{"formula": "monoclinic Lu3ScHfN4", "sg": "Cm", "xc": "optPBE-vdW", "calculated E_g [eV]": 0.00}
{"formula": "trigonal BaZnO2", "sg": "P3121", "xc": "DD-r2SCANH with spin-orbit coupling", "calculated E_g [eV]": 5.00}
{"formula": "NaSiH3", "sg": "Pnma", "xc": "r2SCAN meta-GGA", "calculated E_g [eV]": 2.21}
{"formula": "rhombohedral GaBPAs", "sg": "R3m", "case": "ε_biax = -1.2% in the (0001) plane", "xc": "HSE06 hybrid DFT", "calculated E_g [eV]": 1.24}
{"formula": "monoclinic Ca4Si2Se7S", "sg": "Pm", "case": "ε_biax = +0.8% in the (100) plane", "xc": "HSE06 hybrid DFT", "calculated E_g [eV]": 3.37}
{"formula": "monoclinic Ga6GeTe10", "sg": "C2", "xc": "HSE06 hybrid DFT", "calculated E_g [eV]": 1.43}
{"formula": "cubic Ti2FeIr", "sg": "Fm-3m", "xc": "r2SCAN meta-GGA", "calculated E_g [eV]": 0.00}
{"formula": "orthorhombic Na2InGaSe4", "sg": "Amm2", "xc": "WC", "calculated E_g [eV]": 0.73}
{"formula": "CrRuO5", "sg": "P-1", "xc": "r2SCAN+rVV10", "calculated E_g [eV]": 0.00}
{"formula": "monoclinic Na4CaP6O18", "sg": "C2/c", "xc": "HSE06 hybrid DFT", "calculated E_g [eV]": 7.36}
{"formula": "monoclinic Li3YU2Te6", "sg": "C2/m", "xc": "r2SCAN+rVV10", "calculated E_g [eV]": 0.27}
{"formula": "NaLuRuH6", "sg": "F-43m", "xc": "HSE06 hybrid DFT", "calculated E_g [eV]": 4.05}
{"formula": "TiCuAl2", "sg": "P4/mmm", "xc": "HISS", "calculated E_g [eV]": 0.00}
{"formula": "cubic BeZn3S4", "sg": "P-43m", "xc": "r2SCAN meta-GGA", "calculated E_g [eV]": 3.39}
{"formula": "orthorhombic BaHgGeTe4", "sg": "Ama2", "xc": "HSE06 hybrid DFT", "calculated E_g [eV]": 1.05}
{"formula": "cubic MgInGa4S8", "sg": "F-43m", "case": "uniaxially strained by -1% along [111]", "xc": "HSE06 hybrid DFT", "calculated E_g [eV]": 0.00}
{"formula": "triclinic C17H14FIO2S", "sg": "P-1", "xc": "HSE06 hybrid DFT", "calculated E_g [eV]": 3.51}
{"formula": "monoclinic Li4Nb4SO7", "sg": "Cm", "case": "ε_biax = +1.5% in the (001) plane", "xc": "HSE06 hybrid DFT", "calculated E_g [eV]": 2.09}
{"formula": "ilmenite-type ZnMnO3", "xc": "DFT (PBEsol)", "calculated E_g [eV]": 1.12}
{"formula": "orthorhombic Ni3AuCu2Sn2", "sg": "Amm2", "case": "uniaxially strained by +3% along [001]", "xc": "r2SCAN meta-GGA", "calculated E_g [eV]": 0.00}
{"formula": "orthorhombic MgCd3Se3Te", "sg": "Pmm2", "xc": "DFT (PBEsol)", "calculated E_g [eV]": 0.00}
{"formula": "Mg2TiO3", "sg": "P-3m1", "xc": "r2SCAN+U", "calculated E_g [eV]": 1.29}
{"formula": "orthorhombic PbVO2(SeO3)F", "sg": "Pbca", "xc": "DFT-LDA", "calculated E_g [eV]": 2.52, "observed": "PbVO2(SeO3)F (orthorhombic): band gap = 2.69 eV"}
{"formula": "orthorhombic TaW5", "sg": "Cmmm", "case": "uniaxially strained by -1.2% along [001]", "xc": "HSE06 hybrid DFT", "calculated E_g [eV]": 0.00}